DFT results

SrMoF6 (I4/m) | vdW-DF-C09 (remark: doubtful: it includes the strain energy of another functional's geometry) | E_f -3.10 eV/atom
ordered InAs₀.₂₅P₀.₂₅Sb₀.₅ (#8), +2.4% [010]/[100] shear strain | r2SCAN+SOC | E_strained − E_unstrained 1.115 meV/atom | shear stress σ_s 0.482 GPa
BeCu₂SiSe₂S₂ (#1) | a search for surface states (r2SCAN) (remark: may differ on a face or cut of like energy; a learned potential puts a cut that couldn't be used 0.09 J/m² lower) | theoretical extent of unoccupied surface states into the band gap 1.51 eV | theoretical extent of occupied surface states into the band gap 0.32 eV | theoretical portion of the bandgap spanned by surface states 1.83 eV
AuCaAs (#194) | r2SCAN | position of the reflectivity dip 420 nm | R at the reflectance dip 43 %
UPd2P2 (P-3m1) | r2SCAN | magnetic moment per atom 0.51 Bohr magnetons per atom
Ba3MgSb2O9 (P63/mmc) | r2SCAN+D4 | static dielectric constant κ 16.8; vs lab value: static permittivity = 21.5 (ceramic, at 5.1 GHz)
Bi₂MgSrBa (#36), hole carriers | r2SCAN+SOC (remark: The undoped crystal's own electrons and holes change the coefficient by 10 μV/K or more up to 10¹⁹ per cm³ at 600 K and up to 10¹⁹ at 900 K, and the second set's often at heavier doping and lower temperature too. Those values, of which some even have their sign reversed, hang on the gap, and on giving electrons and holes the same relaxation time. r2SCAN usually makes a gap too narrow. HSE06 gives these bands a gap of 0.32 eV) | peak relaxation-time-normalized power factor at 300 K 2.9 ×10¹⁰ W/(m K² s) | peak relaxation-time-normalized power factor at 600 K 9.5 ×10¹⁰ W/(m K² s) | peak relaxation-time-normalized power factor at 900 K 17 ×10¹⁰ W/(m K² s)
ordered Hf₀.₂₅Zr₀.₇₅RuSb (#215) | LDA | density of states N(E) averaged over approximately E_F ± 0.4 eV 1.074 states/eV per atom | ΔE_mix vs. F4̄3m HfRuSb and F4̄3m ZrRuSb -0.317 meV/atom
ordered Mg₀.₂Zn₀.₈S₀.₆Te₀.₄ (#160) | TASK | theoretical lowest direct bandgap 1.815 eV
NdHfSbO6 (P312) | HSE06 | E_f -2.77 eV/atom
Pt₄PrB (#191) | r2SCAN | bulk modulus 196 GPa
CdInAsS (R3m), electrons | HSE06+SOC | S (600 K, doping 1e+18 cm⁻³) -273 μV/K | S (600 K, doping 1e+19 cm⁻³) -112 μV/K
FeSc₅ (#12), (110) slab, 12.2 Å thin film | MS-PBEl | theoretical band-gap energy 0.00 eV
LaPb₃(110) (Pm3̄m) on GeTe(112̄0) (R3m) | r2SCAN+rVV10 with HSE06 band edges (remark: this method failed a lab check: a barrier's change between two metals on one substrate) | n-SBH 0.44 eV
V₆TiGe (#200), (110) slab | r2SCAN | specific surface energy 2.60 J m-2
Rh₄RuLa₂B₄ (#69) | r2SCAN | mean ε2 over 800–2500 nm (interband only, no Drude term) 31
HgPtCs₂ (#164) | r2SCAN | unscreened Drude plasma frequency ħω_p 2.92 eV | minimum Drude plasma frequency over polarization directions 1.38 eV | lowest volume plasmon energy E_p 5.45 eV | solar absorptance at zero transmittance 62 % | visible light transmittance of a 10 nm film 67 % | hyperbolic bandwidth 0.52 eV
Ta₀.₄Si₀.₃₆Sc₀.₂₄Ox glass | r2SCAN (remark: a learned potential made the glass) | formation energy E_f -3.091 eV/atom
NaBiCl₄ (sodium tetrachlorobismuthate) (#15) | r2SCAN shifted to the HSE06 gap+SOC | direct-transition absorption onset at α = 1 × 10⁴ cm⁻¹ 3.74 eV | theoretical absorption onset relative to the band gap 0.02 eV | direct-transition absorption onset at α = 10 × 10⁴ cm⁻¹ 3.79 eV | coefficient of direct absorption for 589 nm light 0.00 per μm | ideal solar cell efficiency for a 0.5 μm thick absorber with direct absorption only 0.4 %
cubic indium oxide, germanium-on-indium substitution next to a hydrogen interstitial (Ge_{In}–Hᵢ) | PBE0 | binding energy of the complex ((Ge_{In}-Hᵢ)²⁺ formed from Ge_{In}⁺ + Hᵢ⁺, positive means attraction) -0.14 eV
AlLi₂NaH₆ (#146) | r2SCAN+SOC | r2SCAN band gap with spin-orbit coupling 4.23 eV
ordered Sn₀.₅Ge₀.₅ (#187) | HISS | lowest optical phonon frequency at Γ (imaginary shown as negative) 41.11 cm^-1
AlRh2O6 (P42/mnm) | r2SCAN | distance between the nearest aluminum and oxygen atoms 1.89 Å | distance between the nearest rhodium and oxygen atoms 1.93 Å
GaHg₂AgTe₄ (#121), temperature: 300, mass of: Hg, mass: 108.0 | Boltzmann equation in r2SCAN+rVV10, with Hg's mass set to 108 | relative coherence contribution to the lattice thermal conductivity at 300 K (BTE, r2SCAN, one element's mass changed) 16.41 % | r2SCAN BTE 4ph share of heat-carrying phonon scattering at T = 300 K with mass substitution on one element 39.1 % | phonon mean free path at 50% cumulative lattice thermal conductivity at 300 K (BTE, r2SCAN, one element's mass changed) 12.6 nm | κ_ph,a (300 K, r2SCAN BTE, modified mass for one atomic species) 0.74 W m-1 K-1 | r2SCAN lattice thermal conductivity κ_lat in the b direction at 300 K from the Boltzmann transport equation with one element's mass altered 0.74 W m-1 K-1 | lattice thermal conductivity along the c axis at 300 K (BTE, r2SCAN, one element's mass modified) 0.62 W m-1 K-1